Al2GaN3 [I4/mmm, No. 139] / DFT-r2SCAN / unit cell volume (Z = 2) 103.7 Å³ / volume per atom 8.639 Å³
Y3Mg3FeSb2 [P-62m] / DFT-PBE / unit cell volume (Z = 1) 214.6 Å³
PbSnS2 [C2/m] / PET-OMAD-S (machine-learned potential) / unit-cell volume (Z = 4) 394.3 Å³ / volume per atom 24.64 Å³
Cu5Si2S7 [Cc, No. 9] / DFT-r2SCAN / unit cell volume (Z = 4) 977.2 Å³
ordered ZrI0.5Br1.5 [Pmn21, No. 31] / r²SCAN+rVV10 / unit cell volume 330.1 Å³ / number of atoms in the cell 12
Cu11As [P-3m1, No. 164] / DFT-r2SCAN / volume of the conventional unit cell (12 atoms) 142.1 Å³ / volume per atom 11.84 Å³
ScRh4In3 [R-3m, No. 166] / DFT (LDA) / unit cell volume (hexagonal axes, 24 atoms) 378.6 Å³ / volume per atom 15.77 Å³
Pt5AuZn4 [P4/mmm, No. 123] / DFT-r2SCAN / cell volume V 145.8 Å³ / number of atoms in the cell 10 / volume per atom 14.58 Å³
NbRhCu4 [F-43m, No. 216] / SevenNet-l3i5 (machine-learned potential) / unit cell volume (Z = 4) 310.2 Å³ / volume per atom 12.93 Å³
Ir6Pt2B8Br3 [P-1, No. 2] / DFT-r2SCAN / unit cell volume (Z = 2) 717.1 Å³
TiWTc2 [Fm-3m, No. 225] / DFT-r2SCAN / unit-cell volume 238.4 Å³ / number of formula units Z 4
Lu2ZrN2 [R-3m, No. 166] / r²SCAN+D3(BJ) / unit cell volume (hexagonal axes) 234.0 Å³ / number of formula units Z 3